BeNiS₄Zn₂ [I-42m] by HSE (remark: another spin order may be lower) -> magnetic moment 2.0 μB/formula unit
AgGaTeSe [Pna21] by r²SCAN+rVV10 -> total magnetic moment per formula unit 0.00 μB
AuHfSn [P6₃mc] by r²SCAN -> total magnetic moment 0.00 μB per formula unit
AsCaNSr₂ [Imma] by r²SCAN+rVV10 -> total spin moment 0.00 μB/formula unit
Cl₆OsTl₂ [I4/mmm] by r²SCAN+rVV10 -> net magnetic moment 0.00 μB per formula unit
Na2CO3 [C2/m] by r²SCAN+rVV10 -> magnetic moment 0.00 μB per formula unit
Gd₃O₄ [C2/m] by r²SCAN -> net moment per formula unit 0.00 μB
S₈Ti₅ [P-3m1] by r²SCAN -> total spin moment per formula unit 1.46 μB